Simulation summary

r²SCAN+rVV10 with HSE06 band edges predicts that Mg_Cu in P-phase copper(I) tetrathiomolybdate (remark: further charges may be stable) has a zero-phonon transition energy for hole capture by the q = 0 defect of 0.89 eV, a lattice relaxation energy for hole capture by the 0 charge state of 0.09 eV, an Eem (radiative h⁺ capture, initial charge 0) of 0.80 eV and a photoluminescence linewidth at room temperature for recombination of a valence-band hole with the defect in charge state 0 of 0.16 eV. r²SCAN with HSE06 band edges predicts that Be_B in triclinic Pb6B10O21 in P-1 (Wyckoff site 2i, x = 0.44, y = 0.57, z = 0.8) (remark: further charges may be stable) has a zero-phonon line for electron capture in charge state 0 of 3.42 eV, a Franck-Condon shift dFC for capture of an electron by a center of charge 0 of 1.32 eV, an average vibrational quantum for electron capture by a centre of charge 0 of 85 meV, a configuration-coordinate crossing-point barrier for electron capture by the 0 charge state of 0.84 eV, an Eem (radiative e⁻ capture, initial charge 0) of 2.10 eV and an emission bandwidth at room temperature for electron capture by a center of charge 0 of 0.82 eV. r²SCAN+rVV10 with HSE06 band edges gives interstitial Cd in MgCdTe2 in P3m1 (remark: further charges may be stable) a zero-phonon transition energy for hole capture by the q = 0 defect of 1.28 eV, a lattice relaxation energy for hole capture by the 0 charge state of 0.29 eV, a ⟨ħω⟩ (h⁺ capture, initial q = 0) of 19 meV, a lower bound on the HR factor for hole capture at charge 0 of 14.8, a classical nonradiative hole-trapping barrier (defect charge 0 before capture) of 0.86 eV and an Eem (radiative h⁺ capture, initial charge 0) of 1.00 eV. r²SCAN+rVV10 with HSE06 band edges predicts that H_i in monoclinic zirconium triselenide in P2_1/m (remark: further charges may be stable) has a zero-phonon transition energy for hole capture by the q = -1 defect of 0.87 eV, a lattice relaxation energy for hole capture by the -1 charge state of 0.34 eV, an Eem (radiative h⁺ capture, initial charge -1) of 0.53 eV and a photoluminescence linewidth at room temperature for recombination of a valence-band hole with the defect in charge state -1 of 0.32 eV. r²SCAN with HSE06 band edges predicts that Mg on Nd's site in NaNdTiO4 in P4/nmm (remark: further charges may be stable; The perfect crystal gains by a distortion that a defect or a carrier set off in another calculation, so it is probably unstable at 0 K, and these numbers are for the undistorted form) has a zero-phonon line for electron capture in charge state 0 of 2.99 eV, a Franck-Condon shift dFC for capture of an electron by a center of charge 0 of 1.19 eV, an average vibrational quantum for electron capture by a centre of charge 0 of 45 meV, a configuration-coordinate crossing-point barrier for electron capture by the 0 charge state of 0.68 eV, an Eem (radiative e⁻ capture, initial charge 0) of 1.80 eV and an emission bandwidth at room temperature for electron capture by a center of charge 0 of 0.65 eV. r²SCAN with HSE06 band edges predicts that N_Se in monoclinic BiRuSe in P2_1/c has a zero-phonon transition energy for hole capture by the q = -1 defect of 0.65 eV, a lattice relaxation energy for hole capture by the -1 charge state of 0.09 eV, an Eem (radiative h⁺ capture, initial charge -1) of 0.56 eV and a photoluminescence linewidth at room temperature for recombination of a valence-band hole with the defect in charge state -1 of 0.16 eV. r²SCAN with HSE06 band edges predicts that V_Cl in orthorhombic BaCl2·H2O in Pnma (Wyckoff 4c, x = 0.4, y = 0.25, z = 0.38) has a zero-phonon transition energy for hole capture by the q = 0 defect of 5.19 eV, a lattice relaxation energy for hole capture by the 0 charge state of 0.94 eV, a ⟨ħω⟩ (h⁺ capture, initial q = 0) of 41 meV, a lower bound on the HR factor for hole capture at charge 0 of 23.1, a classical nonradiative hole-trapping barrier (defect charge 0 before capture) of 4.77 eV and an Eem (radiative h⁺ capture, initial charge 0) of 4.25 eV. r²SCAN+rVV10 with HSE06 band edges gives Te vacancy in Mg3TeSe2 in Cc (remark: further charges may be stable) a zero-phonon transition energy for hole capture by the q = 0 defect of 1.68 eV, a ⟨ħω⟩ (h⁺ capture, initial q = 0) of 24 meV and a classical nonradiative hole-trapping barrier (defect charge 0 before capture) of 0.09 eV. r²SCAN with HSE06 band edges gives interstitial H in Ba2CaTeO6 in Fm-3m a zero-phonon transition energy for hole capture by the q = -1 defect of 3.63 eV, a lattice relaxation energy for hole capture by the -1 charge state of 1.48 eV, a ⟨ħω⟩ (h⁺ capture, initial q = -1) of 55 meV, a lower bound on the HR factor for hole capture at charge -1 of 26.7, a classical nonradiative hole-trapping barrier (defect charge -1 before capture) of 0.78 eV and an Eem (radiative h⁺ capture, initial charge -1) of 2.15 eV. r²SCAN+rVV10 with HSE06 band edges predicts that V on Cd's site in Cd4Te3S in Pmm2 (site 1b at 0 0.5 0.06) has a zero-phonon line for electron capture in charge state +1 of 0.73 eV, a Franck-Condon shift dFC for capture of an electron by a center of charge +1 of 0.33 eV, an average vibrational quantum for electron capture by a centre of charge +1 of 25 meV, a HR factor S, lower limit (e⁻ capture, charge state +1) of 13.6, a configuration-coordinate crossing-point barrier for electron capture by the +1 charge state of 0.12 eV and an Eem (radiative e⁻ capture, initial charge +1) of 0.40 eV. r²SCAN with HSE06 band edges gives V_Zn in monoclinic silver zinc phosphate in P2_1/c (remark: further charges may be stable) a zero-phonon line for electron capture in charge state -1 of 1.28 eV, a Franck-Condon shift dFC for capture of an electron by a center of charge -1 of 1.19 eV, an average vibrational quantum for electron capture by a centre of charge -1 of 58 meV and a configuration-coordinate crossing-point barrier for electron capture by the -1 charge state of 0.00 eV. r²SCAN with HSE06 band edges gives La_Ba in rhombohedral Ba6SrZr(BO3)6 in R-3 a zero-phonon transition energy for hole capture by the q = 0 defect of 4.94 eV, a lattice relaxation energy for hole capture by the 0 charge state of 1.22 eV, a ⟨ħω⟩ (h⁺ capture, initial q = 0) of 72 meV, a lower bound on the HR factor for hole capture at charge 0 of 16.9, a classical nonradiative hole-trapping barrier (defect charge 0 before capture) of 2.83 eV and an Eem (radiative h⁺ capture, initial charge 0) of 3.72 eV. r²SCAN with HSE06 band edges gives V_O in monoclinic Zr5Ti7O24 in Pc (Wyckoff position 2a (0.06, 0.34, 0.33)) (remark: further charges may be stable) a zero-phonon transition energy for hole capture by the q = +1 defect of 3.61 eV, a lattice relaxation energy for hole capture by the +1 charge state of 0.91 eV, a ⟨ħω⟩ (h⁺ capture, initial q = +1) of 67 meV, a lower bound on the HR factor for hole capture at charge +1 of 13.5, a classical nonradiative hole-trapping barrier (defect charge +1 before capture) of 2.02 eV and an Eem (radiative h⁺ capture, initial charge +1) of 2.70 eV. r²SCAN with HSE06 band edges gives O vacancy in Ba2BiSbO6 in C2/m (site 4i at 0.27 0 0.21) a zero-phonon line for electron capture in charge state +1 of 1.49 eV, a Franck-Condon shift dFC for capture of an electron by a center of charge +1 of 0.84 eV, an average vibrational quantum for electron capture by a centre of charge +1 of 50 meV, a HR factor S, lower limit (e⁻ capture, charge state +1) of 16.8, a configuration-coordinate crossing-point barrier for electron capture by the +1 charge state of 0.13 eV and an Eem (radiative e⁻ capture, initial charge +1) of 0.65 eV. r²SCAN+rVV10 with HSE06 band edges predicts that Cl on O's site in C7H14N2O4 in P-1 (site 2i at 0.37 0.53 0.31) has a zero-phonon transition energy for hole capture by the q = 0 defect of 3.43 eV, a lattice relaxation energy for hole capture by the 0 charge state of 1.81 eV, a ⟨ħω⟩ (h⁺ capture, initial q = 0) of 129 meV, a classical nonradiative hole-trapping barrier (defect charge 0 before capture) of 0.37 eV, an Eem (radiative h⁺ capture, initial charge 0) of 1.63 eV and a photoluminescence linewidth at room temperature for recombination of a valence-band hole with the defect in charge state 0 of 1.14 eV. r²SCAN with HSE06 band edges gives V_S in monoclinic KCu4AsS4 in P2_1 (Wyckoff position 2a (0.34, 0.44, 0.95)) (remark: further charges may be stable) a zero-phonon line for electron capture in charge state +1 of 1.39 eV, a Franck-Condon shift dFC for capture of an electron by a center of charge +1 of 0.26 eV, an average vibrational quantum for electron capture by a centre of charge +1 of 19 meV, a HR factor S, lower limit (e⁻ capture, charge state +1) of 13.9, a configuration-coordinate crossing-point barrier for electron capture by the +1 charge state of 1.22 eV and an Eem (radiative e⁻ capture, initial charge +1) of 1.13 eV.